Computed values

r²SCAN run on Hf3Mn2Pd (P4/mmm) finished: unit cell volume (Z = 1) = 98.10 Å³
r2SCAN+rVV10 run on La₃GaP₄ (No. 156) finished: unit cell volume (Z = 10) = 2073 Å³
r2SCAN+rVV10 run on lecontite (NH₄NaSO₄·2H₂O) finished: unit cell volume = 627.0 Å³, number of formula units Z = 4
HSE06+D3 run on YZnPSe (No. 166) finished: unit cell volume (hexagonal axes, 24 atoms) = 557.9 Å³
MACE-MPA-0 (machine-learned potential) run on CdCu₂ (No. 141) finished: unit cell volume = 179.5 Å³, number of formula units Z = 4
r2SCAN+rVV10 run on NbNiOs (No. 194) finished: unit cell volume (Z = 2) = 82.86 Å³
r²SCAN run on CdZnO₂ (No. 156) finished: unit cell volume = 55.65 Å³, number of atoms in the cell = 4
PBEsol run on Ta₃NbMo₂C₆ (No. 156) finished: unit cell volume = 128.3 Å³, number of atoms in the cell = 12
r²SCAN run on Y4SeS7 (P1) finished: unit cell volume (12 atoms) = 281.1 Å³
HSE06 run on Ba₂BiAsO₆ (No. 225) finished: unit cell volume (Z = 4) = 575.2 Å³, volume per atom = 14.38 Å³
r2SCAN+rVV10 run on Bi3SbO7 (P-1) finished: unit cell volume = 325.2 Å³, number of atoms in the cell = 22
vdW-DF3-opt1 run on Bi2SeTe2 (C2/m) finished: unit cell volume (Z = 2) = 321.4 Å³, volume per atom = 32.14 Å³
r²SCAN run on LiGa₂VN₄ (No. 31) finished: unit cell volume (16 atoms) = 179.4 Å³, volume per atom = 11.21 Å³
PBEsol run on HfPt2 (I4/mmm) finished: unit cell volume (6 atoms) = 101.1 Å³
r²SCAN run on Ca₃Ni₂Cu₂Sb₄ (No. 164) finished: unit cell volume = 250.7 Å³, number of formula units Z = 1
B3PW91 run on Cs₃RbAu₄ (No. 221) finished: unit cell volume (8 atoms) = 407.8 Å³
r2SCAN+rVV10+SOC run on LaPdGa₂Si (No. 107) finished: unit cell volume = 192.1 Å³, number of atoms in the cell = 10
mBEEF run on FeCoSi₂ (No. 123) finished: unit cell volume = 40.63 Å³, number of formula units Z = 1, volume per atom = 10.16 Å³
SevenNet-0 (machine-learned potential) run on CoCu₂ (No. 10) finished: unit cell volume (6 atoms) = 69.27 Å³
HSE06 run on Ru₃P₂ (No. 164) finished: unit cell volume (5 atoms) = 67.32 Å³
r²SCAN run on Li2Nd2Si3 (Cmcm) finished: unit cell volume (Z = 4) = 557.8 Å³
HSE06 run on Mg2SbAs3 (Cmc21) finished: unit cell volume = 660.7 Å³, number of formula units Z = 4
PBEsol run on BiInAs₂ (No. 160) finished: unit cell volume (hexagonal axes) = 294.0 Å³, number of formula units Z = 3, volume per atom = 24.50 Å³
r²SCAN run on Li₂PbCuF₈ (No. 65) finished: unit cell volume (24 atoms) = 282.7 Å³